At the r²SCAN with HSE06 band edges level, a Mg-on-Ga substitution in Ga2BaSi2O8 in C2/c, monoclinic (8f site at (0.13, 0.43, 0.89)) (remark: further charges may be stable) shows a transition level above valence band (0/-1) of 2.05 eV and a transition level below conduction band (0/-1) of 3.95 eV.

According to r²SCAN with HSE06 band edges, interstitial Co in WO3 in P21/c (remark: further charges may be stable) has a transition level above valence band (0/-1) of 2.91 eV.

According to HSE06, a Se vacancy in InCdAgSe3 in Cm, monoclinic (Wyckoff position 2a (0.5, 0, 0.25)) (remark: further charges may be stable) has a transition level above valence band (+2/0) of 0.28 eV and a transition level below conduction band (+2/0) of 0.46 eV.

According to r²SCAN with HSE06 band edges, a La vacancy in layered perovskite Ti2La2O7 in P2_1, monoclinic (Wyckoff position 2a (0.23, 0.59, 0.4)) (remark: further charges may be stable) has a transition level above valence band (-1/-3) of 1.18 eV and a transition level below conduction band (-1/-3) of 3.30 eV.

According to r²SCAN with HSE06 band edges, N on O's site in Sr6Pd5O15 in C2 (site 2b at 0 0.32 0.5) has a transition level above valence band (+1/0) of 0.01 eV, a transition level below conduction band (+1/0) of 2.54 eV, a transition level above valence band (0/-1) of 1.30 eV and a transition level below conduction band (0/-1) of 1.25 eV.

According to r²SCAN with HSE06 band edges, an As vacancy in ordered MgSiAs1.5P0.5 in C2, monoclinic (Wyckoff position 2a (0, 0.7, 0)) has a transition level above valence band (0/-1) of 0.99 eV and a transition level below conduction band (0/-1) of 0.85 eV.

At the HSE06 level, a Mg-on-Cu substitution in ZnCu2SiTe3S in Cm, monoclinic shows a transition level above valence band (+1/0) of 1.08 eV and a transition level below conduction band (+1/0) of 0.02 eV.

At the HSE06 level, a N-on-O substitution in AgGeSbO5 in C2/c, monoclinic (8f site at (0.11, 0.2, 0.62)) shows a transition level above valence band (0/-1) of 1.35 eV and a transition level below conduction band (0/-1) of 0.76 eV.

At the r²SCAN with HSE06 band edges level, a Sn-on-In substitution in InZn3CuS5 in P1, triclinic (Wyckoff position 1a (1.0, 0.6, 0.2)) shows a transition level above valence band (+1/0) of 1.43 eV, a transition level below conduction band (+1/0) of 0.74 eV, a transition level above valence band (0/-1) of 1.52 eV and a transition level below conduction band (0/-1) of 0.66 eV.

At the DD-RSH-CAM level, Pb on the Zr site in ZrPbO3 in Pbam, orthorhombic shows a transition level above valence band (0/-2) of 2.47 eV and a transition level below conduction band (0/-2) of 1.90 eV.

According to r²SCAN+rVV10 with HSE06 band edges, the Sn self-interstitial in CdI2-type SnSe2 (remark: further charges may be stable) has a transition level above valence band (+4/+2) of 0.52 eV, a transition level below conduction band (+4/+2) of 0.78 eV, a transition level above valence band (+2/+1) of 1.22 eV, a transition level below conduction band (+2/+1) of 0.08 eV, a transition level above valence band (+1/0) of 1.28 eV and a transition level below conduction band (+1/0) of 0.02 eV.

According to HSE06, a F vacancy in rhombohedral YOF in R-3m, rhombohedral (remark: further charges may be stable) has a transition level above valence band (+1/0) of 5.28 eV, a transition level below conduction band (+1/0) of 1.37 eV, a transition level above valence band (0/-1) of 5.68 eV and a transition level below conduction band (0/-1) of 0.97 eV.

According to r²SCAN with HSE06 band edges, a N-on-O substitution in AlAgGe2O6 in C2/c, monoclinic (8f site at (0.15, 0.46, 0.47)) (remark: further charges may be stable) has a transition level above valence band (0/-1) of 1.58 eV and a transition level below conduction band (0/-1) of 1.66 eV.

At the HSE06 level, an Al-on-Mg substitution in HfMgN2 in I4_1/amd, tetragonal shows a transition level above valence band (+1/0) of 1.78 eV and a transition level below conduction band (+1/0) of 0.00 eV.

At the HSE06 level, a Na-on-Y substitution in cubic Y2O3 in Ia-3, cubic (Wyckoff position 8a (0, 0, 0)) shows a transition level above valence band (+1/0) of 0.95 eV, a transition level below conduction band (+1/0) of 4.71 eV, a transition level above valence band (0/-1) of 0.96 eV, a transition level below conduction band (0/-1) of 4.69 eV, a transition level above valence band (-1/-2) of 1.12 eV and a transition level below conduction band (-1/-2) of 4.53 eV.

At the r²SCAN+rVV10 with HSE06 band edges level, a Sc-on-Be substitution in alpha-BeCl2 in Ibam, orthorhombic shows a transition level above valence band (+1/0) of 4.32 eV, a transition level below conduction band (+1/0) of 3.53 eV, a transition level above valence band (0/-1) of 6.60 eV, a transition level below conduction band (0/-1) of 1.25 eV, a transition level above valence band (-1/-2) of 7.74 eV and a transition level below conduction band (-1/-2) of 0.11 eV.

At the r²SCAN with HSE06 band edges level, a N-on-S substitution in Ca3SeS2 in P-3m1, trigonal shows a transition level above valence band (0/-1) of 1.03 eV and a transition level below conduction band (0/-1) of 2.08 eV.

According to HSE06, a Ta-on-Zr substitution in ZrP2O7 in Pnnm, orthorhombic (remark: further charges may be stable; The perfect crystal gains by a distortion that a defect or a carrier set off in another calculation, so it is probably unstable at 0 K, and these numbers are for the undistorted form) has a transition level above valence band (+1/0) of 4.55 eV and a transition level below conduction band (+1/0) of 1.52 eV.

At the r²SCAN with HSE06 band edges level, F on O's site in SrMoO4 in P21/c (site 4e at 0.34 0.6 0.01) (remark: further charges may be stable) shows a transition level above valence band (+1/0) of 4.17 eV and a transition level below conduction band (+1/0) of 1.58 eV.

At the HSE06 level, As on the Ga site in CuAu-ordered GaAs0.5P0.5 (remark: further charges may be stable) shows a transition level above valence band (+2/+1) of 0.58 eV, a transition level below conduction band (+2/+1) of 1.31 eV, a transition level above valence band (+1/0) of 0.95 eV and a transition level below conduction band (+1/0) of 0.94 eV.

At the r²SCAN with HSE06 band edges level, Li on Zn's site in ZnSiAsP in I212121 shows a transition level above valence band (0/-1) of 0.04 eV and a transition level below conduction band (0/-1) of 1.78 eV.

According to HSE06, Ca on the Ge site in titanite-type CaGe2O5 in C2/c, monoclinic (Wyckoff position 4a (0, 0, 0)) has a transition level above valence band (+2/-1) of 0.79 eV, a transition level below conduction band (+2/-1) of 3.84 eV, a transition level above valence band (-1/-2) of 1.56 eV and a transition level below conduction band (-1/-2) of 3.07 eV.

At the r2SCAN level, the complex formed by a Sc-on-Mg substitution and a B-on-Mg substitution in MgO (remark: B_Mg–Sc_Mg(-2) has rearranged away from the named sites) shows a transition level above valence band (-1/-2) of 5.60 eV.

According to HSE06, an Al-on-Mg substitution in ordered Mg0.75Hg0.25S in P-43m, cubic has a transition level above valence band (+1/0) of 2.93 eV and a transition level below conduction band (+1/0) of 0.04 eV.

According to r2SCAN, the complex formed by interstitial H and a S-on-O substitution in monoclinic HfO2 (remark: a level of S_O–H_i may be missing) has a transition level above valence band (+3/+1) of 1.04 eV and a transition level above valence band (+1/-1) of 3.25 eV.

At the r²SCAN with HSE06 band edges level, a Sb-on-Ge substitution in ordered MgSn0.5Ge0.5P2 in I-4, tetragonal shows a transition level above valence band (+1/0) of 1.63 eV, a transition level below conduction band (+1/0) of 0.65 eV, a transition level above valence band (0/-1) of 2.00 eV and a transition level below conduction band (0/-1) of 0.27 eV.

At the r²SCAN+rVV10 with HSE06 band edges level, interstitial H in Cd4TeSe3 in P-43m shows a transition level above valence band (+1/-1) of 1.25 eV and a transition level below conduction band (+1/-1) of 0.15 eV.

At the HSE06 level, a Ga-on-Ge substitution in zinc blende Ge0.5Si0.5 shows a transition level above valence band (0/-1) of 0.03 eV.

At the r²SCAN with HSE06 band edges level, Te on Bi's site in Hf3Ni4Bi4 in I-42m (site 4c at 0 0.5 0) (remark: further charges may be stable) shows a transition level above valence band (+1/0) of 0.55 eV and a transition level below conduction band (+1/0) of 0.01 eV.

According to r²SCAN with HSE06 band edges, interstitial Si in 15R-SiC in R3m (remark: further charges may be stable) has a transition level above valence band (+4/+2) of 1.19 eV, a transition level below conduction band (+4/+2) of 1.66 eV, a transition level above valence band (+2/0) of 2.44 eV and a transition level below conduction band (+2/0) of 0.42 eV.

At the r²SCAN with HSE06 band edges level, an Al-on-Si substitution in MgAg2SiS4 in I-4, tetragonal shows a transition level above valence band (0/-1) of 0.28 eV and a transition level below conduction band (0/-1) of 2.65 eV.

According to r²SCAN with HSE06 band edges, Si on N's site in beta-Si3N4 in P63/m (site 2c at 1/3 2/3 0.25) (remark: further charges may be stable) has a transition level above valence band (0/-1) of 4.28 eV and a transition level below conduction band (0/-1) of 1.49 eV.